[r2SCAN] Zn3(BO3)(PO4) (Cm), at 300 K: κph = 1.7 W/m-K, isotopically pure κph = 1.8 W/m-K, lattice thermal conductivity at a grain size of 100 nm = 1.5 W/m-K, thermal diffusivity of the lattice = 0.68 mm²/s, heat capacity at constant volume (Cv) = 2.55 MJ/(m³ K), heat-capacity-weighted anharmonic phonon linewidth as a percentage of frequency = 3.6
[r2SCAN] Ga7AlO12 (P-1, No. 2), at 600 K: κph = 6.4 W/m-K, isotopically pure κph = 6.5 W/m-K, lattice thermal conductivity at a grain size of 100 nm = 4.6 W/m-K, thermal diffusivity of the lattice = 1.8 mm²/s, heat capacity at constant volume (Cv) = 3.65 MJ/(m³ K), heat-capacity-weighted anharmonic phonon linewidth as a percentage of frequency = 2.8
[r2SCAN] RhSbO4 (P2_1/c, No. 14), at 600 K: κph = 9.4 W/m-K, isotopically pure κph = 9.4 W/m-K, lattice thermal conductivity at a grain size of 100 nm = 7.4 W/m-K, thermal diffusivity of the lattice = 2.8 mm²/s, heat capacity at constant volume (Cv) = 3.36 MJ/(m³ K), heat-capacity-weighted anharmonic phonon linewidth as a percentage of frequency = 2.2
[r2SCAN] rutile GeO2, at 600 K: phononic part of the thermal conductivity for heat flow along the crystallographic a axis = 17 W/m-K, lattice contribution to the b-axis thermal conductivity = 17 W/m-K, c-axis lattice thermal conductivity = 27 W/m-K
[r2SCAN] LaTaO4 (P2/c), at 600 K: κph = 3.2 W/m-K, isotopically pure κph = 3.2 W/m-K, lattice thermal conductivity at a grain size of 100 nm = 2.6 W/m-K, thermal diffusivity of the lattice = 1.2 mm²/s, heat capacity at constant volume (Cv) = 2.79 MJ/(m³ K), heat-capacity-weighted anharmonic phonon linewidth as a percentage of frequency = 4.3
[r2SCAN+U] MnV2O5 (Cmcm), at 600 K: κph = 4.9 W/m-K, isotopically pure κph = 4.9 W/m-K, lattice thermal conductivity at a grain size of 100 nm = 3.7 W/m-K, thermal diffusivity of the lattice = 1.4 mm²/s, heat capacity at constant volume (Cv) = 3.35 MJ/(m³ K), heat-capacity-weighted anharmonic phonon linewidth as a percentage of frequency = 5.4
[r2SCAN] BaNd2ZnO5 (I4/mcm, No. 140), at 600 K: phononic part of the thermal conductivity for heat flow along the crystallographic a axis = 1.8 W/m-K, lattice contribution to the b-axis thermal conductivity = 1.8 W/m-K, c-axis lattice thermal conductivity = 1.9 W/m-K
[r2SCAN] hexagonal Mn3Sn, at 300 K (remark: metallic, and in good metals electrons carry most of the heat; the lattice part leaves out scattering by electrons, so may be too high): κph = 5.5 W/m-K, isotopically pure κph = 5.5 W/m-K, lattice thermal conductivity at a grain size of 100 nm = 4.4 W/m-K, thermal diffusivity of the lattice = 2.3 mm²/s, heat capacity at constant volume (Cv) = 2.39 MJ/(m³ K), heat-capacity-weighted anharmonic phonon linewidth as a percentage of frequency = 1.0
[r2SCAN] Ba2P2TeO9 (P-1, No. 2), at 300 K: phononic part of the thermal conductivity for heat flow along the crystallographic a axis = 1.4 W/m-K, lattice contribution to the b-axis thermal conductivity = 1.6 W/m-K, c-axis lattice thermal conductivity = 1.4 W/m-K
[r2SCAN] LaOBr (P4/nmm, No. 129), at 300 K: κph = 5.0 W/m-K, isotopically pure κph = 5.1 W/m-K, lattice thermal conductivity at a grain size of 100 nm = 4.0 W/m-K, thermal diffusivity of the lattice = 3.0 mm²/s, heat capacity at constant volume (Cv) = 1.71 MJ/(m³ K), heat-capacity-weighted anharmonic phonon linewidth as a percentage of frequency = 1.9
[r2SCAN+rVV10] PSe (P2_1/c, No. 14), at 300 K: κph = 0.73 W/m-K, isotopically pure κph = 0.76 W/m-K, lattice thermal conductivity at a grain size of 100 nm = 0.63 W/m-K, thermal diffusivity of the lattice = 0.52 mm²/s, heat capacity at constant volume (Cv) = 1.40 MJ/(m³ K), heat-capacity-weighted anharmonic phonon linewidth as a percentage of frequency = 1.7
[r2SCAN] ZnPdPt2O6 (Cmmm, No. 65), at 600 K: κph = 8.9 W/m-K, isotopically pure κph = 9.0 W/m-K, lattice thermal conductivity at a grain size of 100 nm = 5.8 W/m-K, thermal diffusivity of the lattice = 2.6 mm²/s, heat capacity at constant volume (Cv) = 3.40 MJ/(m³ K), heat-capacity-weighted anharmonic phonon linewidth as a percentage of frequency = 2.7
[r2SCAN] Nb3Si2 (P4/mbm, No. 127), at 600 K (remark: metallic, and in good metals electrons carry most of the heat; by r2SCAN, their part is 16 W/(m K) at 300 K; the lattice part leaves out scattering by electrons, so may be too high): phononic part of the thermal conductivity for heat flow along the crystallographic a axis = 8.6 W/m-K, lattice contribution to the b-axis thermal conductivity = 8.6 W/m-K, c-axis lattice thermal conductivity = 11 W/m-K
[r2SCAN+U] SrCaMnGaO5 (C2), at 600 K: phononic part of the thermal conductivity for heat flow along the crystallographic a axis = 2.0 W/m-K, lattice contribution to the b-axis thermal conductivity = 2.4 W/m-K, c-axis lattice thermal conductivity = 2.2 W/m-K
[r2SCAN+U] NiCr2TiO6 (R3, No. 146), at 300 K: phononic part of the thermal conductivity for heat flow along the crystallographic a axis = 20 W/m-K, lattice contribution to the b-axis thermal conductivity = 20 W/m-K, c-axis lattice thermal conductivity = 20 W/m-K
[r2SCAN] EuSnSbO6 (P312, No. 149), at 600 K: phononic part of the thermal conductivity for heat flow along the crystallographic a axis = 4.8 W/m-K, lattice contribution to the b-axis thermal conductivity = 4.8 W/m-K, c-axis lattice thermal conductivity = 3.7 W/m-K
[r2SCAN+rVV10] BaGa2As2 (P2_1/c, No. 14), at 300 K: phononic part of the thermal conductivity for heat flow along the crystallographic a axis = 2.1 W/m-K, lattice contribution to the b-axis thermal conductivity = 2.3 W/m-K, c-axis lattice thermal conductivity = 2.9 W/m-K
[r2SCAN] Nd2HfS5 (Pnma, No. 62), at 300 K: phononic part of the thermal conductivity for heat flow along the crystallographic a axis = 2.2 W/m-K, lattice contribution to the b-axis thermal conductivity = 3.6 W/m-K, c-axis lattice thermal conductivity = 3.1 W/m-K
[r2SCAN] B2SeS2 (I41md), at 600 K: phononic part of the thermal conductivity for heat flow along the crystallographic a axis = 7.5 W/m-K, lattice contribution to the b-axis thermal conductivity = 7.5 W/m-K, c-axis lattice thermal conductivity = 7.5 W/m-K
[r2SCAN+rVV10] Cs3BAs2 (C2/c, No. 15), at 300 K: phononic part of the thermal conductivity for heat flow along the crystallographic a axis = 0.45 W/m-K, lattice contribution to the b-axis thermal conductivity = 0.34 W/m-K, c-axis lattice thermal conductivity = 0.44 W/m-K
[r2SCAN+rVV10] BaCaZnAs2 (Cmc2_1, No. 36), at 300 K: phononic part of the thermal conductivity for heat flow along the crystallographic a axis = 3.1 W/m-K, lattice contribution to the b-axis thermal conductivity = 1.8 W/m-K, c-axis lattice thermal conductivity = 2.0 W/m-K
[r2SCAN] Sr2CaO3 (Fddd, No. 70), at 300 K: phononic part of the thermal conductivity for heat flow along the crystallographic a axis = 6.3 W/m-K, lattice contribution to the b-axis thermal conductivity = 6.7 W/m-K, c-axis lattice thermal conductivity = 5.7 W/m-K
[r2SCAN+U] Be3Mn4Si3O12S (P-43n), at 300 K: κph = 13 W/m-K, isotopically pure κph = 13 W/m-K, lattice thermal conductivity at a grain size of 100 nm = 5.4 W/m-K, thermal diffusivity of the lattice = 6.0 mm²/s, heat capacity at constant volume (Cv) = 2.18 MJ/(m³ K), heat-capacity-weighted anharmonic phonon linewidth as a percentage of frequency = 1.1
[r2SCAN+rVV10] Na8SnSb4 (Fd-3m, No. 227), at 300 K: κph = 0.95 W/m-K, isotopically pure κph = 0.95 W/m-K, lattice thermal conductivity at a grain size of 100 nm = 0.72 W/m-K, thermal diffusivity of the lattice = 0.73 mm²/s, heat capacity at constant volume (Cv) = 1.31 MJ/(m³ K), heat-capacity-weighted anharmonic phonon linewidth as a percentage of frequency = 3.5